LiGaBr$_{4}$ (P2$_{1}$/c); r2SCAN+rVV10; hole effective mass along b 2.4 m₀; m$_{h}$* (12° from a*) 6.1 m₀; hole mass 12° off the c-axis 10 m₀
Na$_{2}$HgMnBr$_{6}$ (R3); r2SCAN+U+rVV10; m$_{h}$* (ab plane) 1.3 m₀; hole effective mass along [001] 0.98 m₀
CsAgBr2 (Cmcm); r2SCAN+rVV10; hole effective mass along [001] 0.41 m₀; hole eff. mass (a direction) 3.1 m₀; hole effective mass along b 21 m₀
Sn$_{3}$As$_{2}$Te$_{2}$S$_{4}$ (R$\bar{3}$m); r2SCAN+rVV10; m$_{h}$* (ab plane) 0.18 m₀; hole effective mass along [001] 0.25 m₀
C17H11Cl2N3O (P-1); r2SCAN+rVV10; effective mass of holes at 32° to the a-axis 2.4 m₀; hole effective mass m$_{h}$* at 19° to the [111] axis 5.8 m₀; effective hole mass at 20 degrees from the direction perpendicular to the a–c plane 8.3 m₀
Ag2SiTe3 (Cc); r2SCAN+rVV10; m$_{h}$* (8° from c*) 0.22 m₀; hole effective mass along b 0.94 m₀; effective mass of holes at 8° to the a-axis 2.9 m₀
AsPO$_{5}$ (P2$_{1}$2$_{1}$2$_{1}$); DFT-r2SCAN; hole eff. mass (a direction) 2.6 m₀; hole effective mass along b 21 m₀
Rb2BaPa2S7 (I4/mmm); r2SCAN+rVV10; m$_{h}$* (ab plane) 1.1 m₀; hole effective mass along [001] 5.5 m₀
K$_{3}$PaO$_{4}$ (Cmmm); DFT-r2SCAN; hole effective mass along b 2.7 m₀; hole effective mass along [001] 6.0 m₀; hole eff. mass (a direction) 14 m₀
K$_{2}$CaCu$_{2}$Cl$_{6}$ (C2/m); r2SCAN+rVV10; hole effective mass along b 1.8 m₀; effective mass of holes at 11° to the a-axis 8.1 m₀; m$_{h}$* (11° from c*) 44 m₀
Cs$_{2}$Bi$_{2}$Al$_{2}$O$_{7}$ (P$\bar{3}$m1); DFT-r2SCAN; m$_{h}$* (ab plane) 1.7 m₀
KBe$_{2}$GaF$_{8}$ (C2/m); DFT-r2SCAN; hole effective mass m$_{h}$* at 11° to the [10$\bar{1}$] axis 7.2 m₀; hole effective mass along b 12 m₀; hole effective mass m$_{h}$* at 9° to the [101] axis 27 m₀
Rb$_{4}$Na$_{2}$BiP (P$\bar{6}$m2); r2SCAN+rVV10; m$_{h}$* (ab plane) 1.9 m₀; hole effective mass along [001] 11 m₀
RbPuO$_{4}$ (P2$_{1}$/c); DFT-r2SCAN; hole effective mass along b 7.4 m₀; hole mass 9° off the c-axis 16 m₀; m$_{h}$* (9° from a*) 23 m₀
KNb(PO4)2 (C2/c); DFT-r2SCAN; effective mass of holes at 4° to the a-axis 12 m₀; m$_{h}$* (4° from c*) 16 m₀; hole effective mass along b 30 m₀
BaSrMgSb$_{2}$ (Cmc2$_{1}$); r2SCAN+rVV10; hole effective mass along [001] 0.21 m₀; hole eff. mass (a direction) 0.93 m₀; hole effective mass along b 1.2 m₀
SrTiH5 (Pnma); DFT-r2SCAN; hole eff. mass (a direction) 1.2 m₀; hole effective mass along b 3.1 m₀; hole effective mass along [001] 32 m₀
C14H13N3 (P-1); r2SCAN+rVV10; effective hole mass at 15 degrees from the direction perpendicular to the a–c plane 4.9 m₀; m$_{h}$* (23° from c*) 12 m₀; effective mass of holes at 19° to the a-axis 19 m₀
Rb$_{3}$FeSe$_{4}$ (C2); r2SCAN+rVV10; hole mass 6° off the c-axis 1.4 m₀; hole effective mass along b 3.1 m₀; m$_{h}$* (6° from a*) 3.5 m₀
RbNaNpCl$_{5}$ (C2/c); r2SCAN+rVV10; hole mass 8° off the c-axis 4.8 m₀; m$_{h}$* (8° from a*) 20 m₀
Cs$_{2}$PuAs$_{2}$O$_{6}$ (C2/m); r2SCAN+rVV10; hole eff. mass (a direction) 1.9 m₀; hole effective mass along b 2.8 m₀; hole effective mass perpendicular to the ab plane 37 m₀
C$_{20}$H$_{14}$N$_{2}$ (P$\bar{1}$); r2SCAN+rVV10; hole mass m$_{h}$ at 18° off the b-axis 4.7 m₀; hole effective mass m$_{h}$* at 10° to the [1$\bar{1}$1] axis 16 m₀
K2CeYS4 (P2/m); r2SCAN+rVV10; hole effective mass along b 16 m₀
Ba$_{3}$GeI$_{2}$ (Fddd); r2SCAN+rVV10; hole effective mass along [001] 5.2 m₀; hole effective mass along b 7.0 m₀; hole eff. mass (a direction) 9.7 m₀